Calculated properties

Ra3Tc2O7 [I4/mmm] / r2SCAN shifted to the HSE06 gap / refractive index at long wavelengths: 2.38 / electronic permittivity: 5.65 / refractive index at 589 nm: 2.54 / birefringence at long wavelengths: 0.046 / birefringence at 589 nm: 0.095 / onset of direct absorption at 1 per μm: 3.19 eV
C20H14F4O4 [P-1] / r2SCAN+rVV10 shifted to the HSE06 gap / refractive index at long wavelengths: 1.77 / electronic permittivity: 3.14 / refractive index at 589 nm: 1.84 / birefringence at long wavelengths: 0.514 / birefringence at 589 nm: 0.630 / Abbe number: 13
Mo2Ba2F11 [P3_2] / r2SCAN+U shifted to the HSE06 gap / refractive index at long wavelengths: 1.60 / electronic permittivity: 2.57 / refractive index at 589 nm: 1.61 / birefringence at long wavelengths: 0.003 / birefringence at 589 nm: 0.009 / onset of direct absorption at 1 per μm: 1.63 eV
Pb5I2F8 [R3m] / r2SCAN shifted to the HSE06 gap+SOC / refractive index at long wavelengths: 2.17 / electronic permittivity: 4.73 / refractive index at 589 nm: 2.28 / birefringence at long wavelengths: 0.105 / birefringence at 589 nm: 0.124 / Abbe number: 15
LuPb4Sb3O13 [R3m] / r2SCAN shifted to the HSE06 gap / refractive index at long wavelengths: 2.18 / electronic permittivity: 4.77 / refractive index at 589 nm: 2.27 / birefringence at long wavelengths: 0.012 / birefringence at 589 nm: 0.016 / onset of direct absorption at 1 per μm: 3.06 eV
CdK2Br4 [P2_1] / r2SCAN+rVV10 shifted to the HSE06 gap / refractive index at long wavelengths: 1.73 / electronic permittivity: 2.98 / refractive index at 589 nm: 1.76 / birefringence at long wavelengths: 0.014 / birefringence at 589 nm: 0.014 / Abbe number: 29
TlNa3Cl4 [Pmmm] / r2SCAN+rVV10 shifted to the HSE06 gap / refractive index at long wavelengths: 1.77 / electronic permittivity: 3.12 / refractive index at 589 nm: 1.81 / birefringence at long wavelengths: 0.064 / birefringence at 589 nm: 0.079 / Abbe number: 24
ZnCu2SiSe3S [Cm] / r2SCAN shifted to the HSE06 gap / refractive index at long wavelengths: 2.67 / electronic permittivity: 7.15 / refractive index at 589 nm: 2.95 / birefringence at long wavelengths: 0.109 / birefringence at 589 nm: 0.217 / onset of direct absorption at 1 per μm: 1.86 eV
K2B4O9H4 [Pbcn] / r2SCAN shifted to the HSE06 gap / refractive index at long wavelengths: 1.50 / electronic permittivity: 2.26 / refractive index at 589 nm: 1.51 / birefringence at long wavelengths: 0.043 / birefringence at 589 nm: 0.044 / Abbe number: 88
BaAg2Rb2Cl6 [C2/m] / r2SCAN+rVV10 shifted to the HSE06 gap / refractive index at long wavelengths: 1.67 / electronic permittivity: 2.81 / refractive index at 589 nm: 1.70 / birefringence at long wavelengths: 0.057 / birefringence at 589 nm: 0.061 / Abbe number: 37
NaMgHgSb [F-43m] / r2SCAN shifted to the HSE06 gap / refractive index at long wavelengths: 6.13 / electronic permittivity: 37.6 / refractive index at 589 nm: 2.73 / onset of direct absorption at 1 per μm: 0.77 eV / calculated onset above band gap: 0.24 eV / onset of direct absorption at 10 per μm: 0.78 eV
Ag2BaSiSeS3 [Cm] / r2SCAN shifted to the HSE06 gap / refractive index at long wavelengths: 2.39 / electronic permittivity: 5.74 / refractive index at 589 nm: 2.53 / birefringence at long wavelengths: 0.161 / birefringence at 589 nm: 0.193 / onset of direct absorption at 1 per μm: 3.03 eV
Al5O7(OH) [P63mc] / r2SCAN shifted to the HSE06 gap / refractive index at long wavelengths: 1.69 / electronic permittivity: 2.86 / refractive index at 589 nm: 1.70 / birefringence at long wavelengths: 0.005 / birefringence at 589 nm: 0.005 / Abbe number: 87
K2PaP2O8 [P-3] / r2SCAN shifted to the HSE06 gap / refractive index at long wavelengths: 1.57 / electronic permittivity: 2.45 / refractive index at 589 nm: 1.58 / birefringence at long wavelengths: 0.009 / birefringence at 589 nm: 0.008 / Abbe number: 60
C17H21NO [P-1] / r2SCAN+rVV10 shifted to the HSE06 gap / refractive index at long wavelengths: 1.74 / electronic permittivity: 3.04 / refractive index at 589 nm: 1.78 / birefringence at long wavelengths: 0.260 / birefringence at 589 nm: 0.307 / Abbe number: 24
FeCuCl4 [P-42c] / r2SCAN+U+rVV10 shifted to the HSE06 gap / refractive index at long wavelengths: 2.18 / electronic permittivity: 4.73 / refractive index at 589 nm: 3.81 / birefringence at long wavelengths: 0.189 / birefringence at 589 nm: 1.319 / onset of direct absorption at 1 per μm: 2.02 eV
BeAg2SiSe4 [I-4] / r2SCAN shifted to the HSE06 gap / refractive index at long wavelengths: 2.57 / electronic permittivity: 6.59 / refractive index at 589 nm: 2.76 / birefringence at long wavelengths: 0.075 / birefringence at 589 nm: 0.071 / onset of direct absorption at 1 per μm: 2.65 eV
YCsTeSe [R3m] / r2SCAN+rVV10 shifted to the HSE06 gap / refractive index at long wavelengths: 2.38 / electronic permittivity: 5.67 / refractive index at 589 nm: 2.60 / birefringence at long wavelengths: 0.068 / birefringence at 589 nm: 0.139 / onset of direct absorption at 1 per μm: 2.98 eV
TaTmEu2O6 [C2/m] / r2SCAN shifted to the HSE06 gap / refractive index at long wavelengths: 2.20 / electronic permittivity: 4.86 / refractive index at 589 nm: 2.51 / birefringence at long wavelengths: 0.030 / birefringence at 589 nm: 0.172 / onset of direct absorption at 1 per μm: 1.97 eV
AlCaNaCl6 [P312] / r2SCAN+rVV10 shifted to the HSE06 gap / refractive index at long wavelengths: 1.69 / electronic permittivity: 2.85 / refractive index at 589 nm: 1.71 / birefringence at long wavelengths: 0.022 / birefringence at 589 nm: 0.024 / Abbe number: 48
CeLa2Rb2S6 [C2/m] / r2SCAN+rVV10 shifted to the HSE06 gap / refractive index at long wavelengths: 2.13 / electronic permittivity: 4.54 / refractive index at 589 nm: 2.28 / birefringence at long wavelengths: 0.193 / birefringence at 589 nm: 0.279 / onset of direct absorption at 1 per μm: 2.69 eV
CsBiS2O8 [R-3] / r2SCAN shifted to the HSE06 gap / refractive index at long wavelengths: 1.70 / electronic permittivity: 2.89 / refractive index at 589 nm: 1.73 / birefringence at long wavelengths: 0.012 / birefringence at 589 nm: 0.013 / Abbe number: 42
YCsTe4 [P4/nbm] / r2SCAN+rVV10 shifted to the HSE06 gap / refractive index at long wavelengths: 2.95 / electronic permittivity: 8.72 / refractive index at 589 nm: 3.99 / birefringence at long wavelengths: 0.818 / birefringence at 589 nm: 1.855 / onset of direct absorption at 1 per μm: 1.96 eV
MnSn(BO3)2 [R-3] / r2SCAN+U shifted to the HSE06 gap / refractive index at long wavelengths: 1.80 / electronic permittivity: 3.22 / refractive index at 589 nm: 1.82 / birefringence at long wavelengths: 0.079 / birefringence at 589 nm: 0.084 / Abbe number: 50 [experiment: refractive index 1.854 (tusionite, at 589 nm)]
KZn4B3O9 [P2/c] / r2SCAN shifted to the HSE06 gap / refractive index at long wavelengths: 1.63 / electronic permittivity: 2.65 / refractive index at 589 nm: 1.64 / birefringence at long wavelengths: 0.061 / birefringence at 589 nm: 0.064 / Abbe number: 57
CH3N4NaO2 [P2_1/c] / r2SCAN+rVV10 shifted to the HSE06 gap / refractive index at long wavelengths: 1.63 / electronic permittivity: 2.67 / refractive index at 589 nm: 1.66 / birefringence at long wavelengths: 0.288 / birefringence at 589 nm: 0.309 / Abbe number: 40
PbRbBr2Cl [I4/mcm] / r2SCAN+rVV10 shifted to the HSE06 gap / refractive index at long wavelengths: 1.97 / electronic permittivity: 3.88 / refractive index at 589 nm: 2.08 / birefringence at long wavelengths: 0.052 / birefringence at 589 nm: 0.066 / Abbe number: 9.9
C5H4LiNO3S [P-1] / r2SCAN+rVV10 shifted to the HSE06 gap / refractive index at long wavelengths: 1.71 / electronic permittivity: 2.92 / refractive index at 589 nm: 1.74 / birefringence at long wavelengths: 0.269 / birefringence at 589 nm: 0.298 / Abbe number: 30
Cs2Cu(SO4)2·6H2O Tutton's salt / r2SCAN shifted to the HSE06 gap / refractive index at long wavelengths: 1.48 / electronic permittivity: 2.20 / refractive index at 589 nm: 1.49 / birefringence at long wavelengths: 0.010 / birefringence at 589 nm: 0.010 / Abbe number: 95 [experiment: refractive index 1.5048 (at 589 nm, least principal value, 298 K), size of the birefringence 0.0105 (monoclinic Tutton's salt, single crystal, at 589 nm)]
Mg2LiAtO6 [R3] / r2SCAN shifted to the HSE06 gap / refractive index at long wavelengths: 1.96 / electronic permittivity: 3.85 / refractive index at 589 nm: 2.05 / birefringence at long wavelengths: 0.011 / birefringence at 589 nm: 0.006 / Abbe number: 13
SiS2 [I212121] / r2SCAN shifted to the HSE06 gap / refractive index at long wavelengths: 2.28 / electronic permittivity: 5.20 / refractive index at 589 nm: 2.37 / birefringence at long wavelengths: 0.069 / birefringence at 589 nm: 0.079 / Abbe number: 21
C6H6CdN4O4 [P-1] / r2SCAN+rVV10 shifted to the HSE06 gap / refractive index at long wavelengths: 1.83 / electronic permittivity: 3.33 / refractive index at 589 nm: 1.89 / birefringence at long wavelengths: 0.406 / birefringence at 589 nm: 0.478 / Abbe number: 15